DFT results

- Ta2Si3Ge (Amm2, #38): PET-OMAD-S (machine-learned potential) volume of the conventional unit cell 177.4 Å³, number of formula units Z 2
- Y5B (I4/m, #87): r2SCAN unit cell volume (12 atoms) 366.1 Å³
- SrCrF6 (R-3m, #166): r2SCAN unit cell volume (hexagonal axes) 299.0 Å³, number of formula units Z 3, volume per atom 12.46 Å³
- RbOH·H2O (Cmc2_1, #36): r2SCAN+rVV10 unit cell volume (24 atoms) 273.1 Å³
- calcite-type cadmium carbonate: PET-OMat (a learned potential that was trained on PBE), at its own relaxed structure and not DFT's unit cell volume (hexagonal axes) 362.1 Å³, number of formula units Z 6, volume per atom 12.07 Å³
- LiLuF4 (I41/a): vdW-DF-cx volume of the conventional unit cell (24 atoms) 279.8 Å³
- WCo (Pmma): mBEEF volume of the unit cell (4 atoms) 49.95 Å³, volume per atom 12.49 Å³
- AgPbSeF (P4/nmm, #129): TM volume of the conventional unit cell (8 atoms) 156.5 Å³
- VSSe (P63mc): rVV10 volume of the conventional unit cell (6 atoms) 116.4 Å³
- ErMnCu4Sn (Pnma, #62): PBE unit cell volume (Z = 4) 446.6 Å³
- Mg2Al2Se5 (P-3m1, #164): r2SCAN+rVV10 unit cell volume 208.3 Å³, number of formula units Z 1, volume per atom 23.14 Å³
- Li2CoS2 (I-4m2): r2SCAN+rVV10 conventional cell volume (Z = 8) 654.8 Å³
- CuScO2 (P-6m2): PET-OMat-S+D3(BJ) (machine-learned potential) unit cell volume (4 atoms) 48.54 Å³, volume per atom 12.13 Å³
- LiMgPtSb (F-43m): r2SCAN unit-cell volume 272.1 Å³, number of formula units Z 4
- Pt2GeSi (Pmc2_1, #26): PET-MAD-S 1.6 (machine-learned potential) volume of the conventional unit cell 126.4 Å³, number of formula units Z 2
- ordered Ti2Co3RhIn1.5Ga0.5 (R-3m, #166): r2SCAN conventional cell volume (hexagonal axes, 48 atoms) 678.2 Å³
- Hf36Sn18GeP17 (P-3m1, #164): r2SCAN conventional cell volume (72 atoms) 1480 Å³
- Bi2FeTe5 (C2/m, #12): r2SCAN+rVV10 unit-cell volume (16 atoms) 501.3 Å³, volume per atom 31.33 Å³
- LuPtSi2 (Immm, #71): r2SCAN volume of the unit cell (32 atoms) 556.2 Å³
- K2CuSbCl6 (Fm-3m, #225): PBEsol volume of the conventional unit cell (Z = 4) 1041 Å³
- PtTiCuAl (P42/mmc): PBEsol unit-cell volume 111.5 Å³, number of formula units Z 2
- AuYS2 (P3m1): PBE+D3(BJ) unit cell volume 94.22 Å³, number of atoms in the cell 4, volume per atom 23.55 Å³
- TiV4Si3 (I4/mcm): r2SCAN cell volume V (32 atoms) 427.5 Å³
- Cr3Rh5 (Amm2, #38): SevenNet-l3i5 (machine-learned potential) unit cell volume (Z = 2) 214.5 Å³
- AgPd (P3m1, #156): HSE06 conventional cell volume (Z = 2) 64.77 Å³, volume per atom 16.19 Å³
- ordered In0.5Ga0.5As0.75Sb0.125P0.125 (Pm, #6): PBEsol unit cell volume 413.5 Å³, number of atoms in the cell 16
- BaIr2B2 (I4/mmm, #139): PET-MAD-S 1.6 (machine-learned potential) volume of the conventional unit cell (10 atoms) 177.7 Å³
- AgIn(SO4)2 (C2/m): r2SCAN cell volume V (Z = 2) 325.2 Å³
- SiGe (P6_3mc, #186): HSE06 unit-cell volume 170.9 Å³, number of formula units Z 4
- antiperovskite Ti3AlC: HSE03 cell volume V 71.44 Å³, number of atoms in the cell 5
- ScPtIn2 (Cmcm, #63): PET-MAD-S 1.6 (machine-learned potential) conventional cell volume 331.4 Å³, number of atoms in the cell 16, volume per atom 20.71 Å³
- Pb2HfZrO6 (R3, #146): MACE-MPA-0 (machine-learned potential) (remark: doubtful: it relaxed to a cell whose proportions differ from the given one's by over 8%) cell volume (hexagonal axes) 588.1 Å³, number of formula units Z 3